PBEsol run on TaCo₂Al (P4/mmm) finished: conventional cell volume = 51.16 Å³, number of formula units Z = 1, volume per atom = 12.79 Å³
TM run on MgHfIrGa (F-43m) finished: conventional cell volume = 254.7 Å³, number of atoms in the cell = 16